Simulation summary

r2SCAN meta-GGA predicts that AlCuMn (P4/nmm, #129) has a net spin moment of 0.00 μ_B/atom.

r2SCAN meta-GGA predicts that a (010)-oriented Sc4BS3 surface (Cmmm, #65) (terminated by Sc over 2 S and, on the other side, terminated by Sc2BS over Sc) has a γ_avg of 0.91 J/m^2 and a mean tensile surface stress averaged over in-plane directions of 1.7 N/m.

r2SCAN+SOC gives electrons in Lu4Zr3O12 (P1) a Seebeck coefficient α for a doping density of 1e+18/cm³ at room temperature of -689 uV/K, a Seebeck coefficient α for a doping density of 1e+19/cm³ at room temperature of -491 uV/K, a Seebeck coefficient α for a doping density of 1e+20/cm³ at room temperature of -297 uV/K and a Seebeck coefficient α for a doping density of 1e+21/cm³ at room temperature of -120 uV/K.

r2SCAN+U shifted to the HSE06 gap gives VSrBaF6 (P-31c, #163) a RI at 589 nm (polarization ⊥ c) of 1.48 and a c-axis refractive index at 589 nm of 1.46.

DFT (PBEsol) predicts that ZnCd2STe2 (Cm, #8) has a V/N of 28.6 Å³/atom.

r2SCAN meta-GGA predicts that Pt2PdTi5 (P-4m2, #115) has a N(EF) of 0.74 per eV per atom.

r2SCAN+rVV10 predicts that a film of cubic ZrIr3(100) on cubic LaAlO3(100), lattice match 3 has a minimum interfacial distance of 2.18 angstrom and an interfacial dipole energy of 2.66 eV.

r2SCAN+D4 predicts that anorpiment (As2S3) (P-1) has a net spin moment of 0.00 μ_B/atom.

r2SCAN meta-GGA gives Ca3Au4P2 (C2/m) a per-atom electron population of the occupied Au(5d) states of 9.7, a normalized first moment of the occupied Au 5d projected density of states about EF of -4.84 eV, a per-atom electron population of the occupied P(3p) states of 4.4 and a normalized first moment of the occupied P 3p projected density of states about EF of -3.23 eV.

HSE06 hybrid DFT predicts that CrTiSnO6 (P42nm) has a size of the largest magnetic moment inside any chromium atomic sphere of 1.74 μB.

r2SCAN meta-GGA gives MgK2H4 (I4/mmm, #139) (at 300 K) a phonon thermal conductivity in the a direction inside one 100 nm grain of 6.3 W/(m K), a b-axis lattice thermal conductivity of a single 100 nm grain of 6.3 W/(m K) and a κL along c in a single 100 nm grain of 2.4 W/(m K).

HSE06 hybrid DFT predicts that Zr on In's site in bixbyite In2O3 (Ia-3) has a total spin moment for q = +1 of 0 μB.

r2SCAN meta-GGA gives Al8Zn3Sr3 (Immm, #71) a shear modulus G of 34.6 GPa, a modulus of elasticity in tension of 85.8 GPa, a negative ratio of transverse to axial strain of 0.24, a theoretical density of 3.76 g/cm³, a modulus of hydrostatic compression of 54.6 GPa and a universal anisotropy index A^U of 0.56.

r2SCAN meta-GGA gives Si2B11P (Cm, #8) a theoretical density of 2.54 g/cm³, a ΔE vs. competing phases of 5 meV atom⁻¹ and an E_coh per atom of 5.95 eV/atom.

r2SCAN meta-GGA gives InMg (R-3m, #166) a lightness (L*) of 89, an a* coordinate in CIELAB color space of -6, a yellowness (b*) of -6 and a C* value in CIELAB color space of 9.

r2SCAN meta-GGA gives AlAg2BO4 (I-4, #82) (at 300 K) a frequency at 50% cumulative lattice thermal conductivity for 100 nm grains of 88 cm⁻¹ and a frequency at 90% cumulative lattice thermal conductivity for 100 nm grains of 392 cm⁻¹.